Q: What does r²SCAN give for BaMnSbSe₄ (space group P2₁/c)?
A: The unit cell volume is 870.0 Å³, the number of atoms in the cell is 28 and the volume per atom is 31.07 Å³.

Q: What does r2SCANh give for BaSrLaAlSe₅ (space group Fmmm)?
A: The volume of the conventional unit cell (72 atoms) is 1993 Å³ and the volume per atom is 27.68 Å³.

Task: estimate the r²SCAN result for cubic perovskite PbSnO₃.
Answer: conventional cell volume 67.69 Å³ and number of atoms in the cell 5

Task: estimate the SevenNet-0 (machine-learned potential) result for In₂Al₄AsPSb₄ (space group Cm).
Answer: unit cell volume 700.3 Å³ and number of formula units Z 2